InAl2P2As (No. 119), under biaxial strain of -1.5% in the (001) plane
functional: DFT (PBEsol)
lattice constant a: 3.950 Å
c lattice constant: 17.29 Å
density: 3.763 g cm⁻³
mean nearest-neighbour distance: 2.410 Å
min. P–1NN distance: 2.374 Å
longest center-to-vertex distance in the P coordination polyhedron: 2.519 Å

Ba2FeMoSe6 (I4/m)
functional: DFT-LDA
remark: doubtful
theoretical band gap: 0.00 eV

vacancy-ordered double perovskite Cs2WCl6
functional: LAK
near-Fermi-level density of states (DOS, window half-width ≈ 0.2 eV): 1.405 states/eV per atom

CaMg2Sb2 (P-3m1), -1% biaxial strain in the (0001) plane
functional: DFT-LDA
hole effective mass (harmonic mean over directions): 0.211 m_0
strain energy: 1.924 meV/atom
⟨σ_∥⟩ (tension positive): -1.101 GPa

CuCl2·2H2O (No. 53)
functional: constrained RPA (on PBEsol's bands without spin)
ratio (cost of electron transfer between two ions)/(orbital broadening by hopping): 8.35
U_cRPA/W for the frontier d states: 8.17
cRPA Hubbard U for the frontier d bands: 2.7 eV

LaFePO (No. 129)
functional: r2SCAN meta-GGA
net magnetization: 0.00 μ_B/atom

NaAlSi2O6 (No. 96)
functional: r2SCAN meta-GGA
remark: without LO-TO splitting
highest-frequency Γ mode without LO–TO splitting: 1152 1/cm

CuGaCl4 (No. 112)
functional: rev-vdW-DF2
net magnetization: 0.00 μ_B/atom

(H3O)NO3 (R3)
functional: r²SCAN+D3
density: 1.86 g cm⁻³
formation energy ΔE_cp relative to the most competing phases: 9 meV/atom
expt.: (H3O)NO3 (orthorhombic, Pna21): density 1.816 g/cm³ (single crystal, 85 K, measured density)

CdCl2 (No. 166), 2D sheet, 1-layer
functional: PBEsol+D3(BJ)
cleavage energy: 0.37 J/m²

CaZn5 (No. 191)
functional: DFT (PBEsol)
wavenumber of the lowest-lying optical phonon at the Brillouin zone centre (negative if imaginary): 74.48 1/cm

In3Ga2AlAs6 (No. 156)
functional: PET-MAD-S 1.6 (machine-learned potential)
V/N: 25.6 Å³ per atom

In2Ge2O7 (Fd-3m), neutral O interstitial, 44-atom cell, from the pure elements
functional: r2SCAN meta-GGA
E_form: 2.19 eV

HfMoN2 (No. 187)
functional: DFT (PBEsol)
C13: 222.7 GPa
C33: 503.8 GPa
C44: 115.3 GPa
orientationally averaged unscreened plasma frequency: 4.071 eV
in-plane Drude plasma frequency: 4.270 eV
ω_p ∥ c: 3.641 eV

Ca2Gd3Pt2Sb (I-42m)
functional: r2SCAN meta-GGA
net magnetization: 2.89 μ_B/atom

tetragonal BaWO4, temperature: 300
functional: self-consistent phonons (a learned potential corrected by r²SCAN, on DFT's structure as the potential relaxed it when warm)
static ω_min in the supercell (SCPH, r2SCAN-corrected ML potential, T = 300 K): 43 1/cm
static ω of the softest cell-doubling phonon (T = 300 K, SCPH, r²SCAN-corrected ML potential): 43 1/cm
static frequency of the lowest-lying zone-centre optic mode at 300 K by SCPH with an interatomic potential corrected to the r2SCAN level: 62 1/cm
vibrational anharmonicity σ at 300 K calculated by SCPH with an r2SCAN-corrected machine-learning force field: 0.21
volume at 300 K from SCPH with an r2SCAN-corrected machine-learned potential: 17.05 Å³ per atom
vibrational free energy at 300 K from SCPH with an r2SCAN-corrected potential: 22.9 meV/atom

LiB2C2 (No. 25)
functional: r2SCAN meta-GGA
density: 1.94 g cm⁻³
cohesive energy (E_coh): 5.92 eV/atom
density of states at the Fermi energy: 0.25 per eV per atom

Cs3Ba6Ge2Cl7 (P-31m)
functional: HSE06 hybrid DFT
theoretical band gap: 0.57 eV

zinc-blende ZnS, under biaxial strain of +3% in the (001) plane
functional: DFT-LDA
effective mass of electrons: 0.16 m_0
expt.: unstrained ZnS (zincblende, F-43m): electron mass 0.34 m_e (average mass at zone centre)

Cu2Mn3O8 (No. 12), double counting: following, kelvin: 600
functional: PBEsol+DMFT at 600 K, paramagnetic
band gap of the paramagnetic state from DMFT: 1.9 eV
largest long-time local moment (z component, paramagnetic DMFT): 2.9 μ_B
largest single-axis instantaneous local moment from dynamical mean-field theory: 3.13 μ_B

zinc-blende InAs (F-43m)
functional: DFT (PBEsol)
lattice constant a: 6.093 Å
density: 5.572 g cm⁻³
mean nearest-neighbour distance: 2.638 Å
average distance between As and its 4 nearest neighbours: 2.638 Å
expt.: a = 6.06 Å (cubic), density 5.68 g/cm³ (300 K)

VO(OH) (No. 33)
functional: r²SCAN+rVV10
shear modulus μ: 100 GPa
Young's modulus: 249 GPa

ThPoO4 (P4/mmm)
functional: r2SCAN meta-GGA
remark: without LO-TO splitting
highest-frequency Γ mode without LO–TO splitting: 572 1/cm

La2Ni2I (No. 63)
functional: r²SCAN+rVV10
V/N: 25.8 Å³ per atom

InAlO2 (No. 198)
functional: a calculation of effective masses (r²SCAN on HSE06's structure, without spin-orbit coupling)
minimum eigenvalue of the hole effective-mass tensor: 0.37 m_0
m_h* along the heaviest direction: 0.37 m_0
VB1–VB2 splitting at the VBM: 0.99 eV
minimum energy separation to the next conduction band for states near the CBM: 0.00 eV
minimum splitting between the top two valence bands near the VBM: 0.86 eV
magnitude of the exchange splitting of the conduction band edge: 0.00 eV

ThP2Se6 (P42/m)
functional: r²SCAN+D4
density: 4.84 g cm⁻³
formation energy ΔE_cp relative to the most competing phases: -43 meV/atom

wurtzite MgSe (P63mc)
functional: DFT (PBEsol)
theoretical E_g (direct): 2.523 eV
expt.: MgSe (zinc blende, F-43m): band gap 4.05 eV (300 K)

Mg3Sb2 (No. 164)
functional: GW (G₀W₀@PBE)
theoretical band gap: 0.56 eV
expt.: band gap 0.82 eV (hexagonal)

Al2PN (No. 115)
functional: DFT (PBEsol)
density: 2.783 g cm⁻³
mean nearest-neighbour distance: 2.059 Å
lattice constant a: 3.478 Å
c lattice constant: 4.881 Å
⟨d_NN⟩ (N site, 4-fold coordination): 1.982 Å

BaYAuTe3 (No. 63)
functional: r2SCAN meta-GGA
E_f: -1.46 eV/atom

chalcopyrite CdSnAs2 (I-42d)
functional: r2SCAN meta-GGA
density: 5.57 g cm⁻³
formation energy ΔE_cp relative to the most competing phases: -63 meV/atom
cohesive energy (E_coh): 2.72 eV/atom
density of states at the Fermi energy: 0.00 per eV per atom
expt.: density 5.72 g/cm³ (chalcopyrite)

GaSb, (001) biaxial strain, ε_∥ = -3.6%, ε_⊥ = 0
functional: DFT (PBEsol)
strain energy: 30.53 meV/atom
⟨σ_∥⟩ (tension positive): -5.068 GPa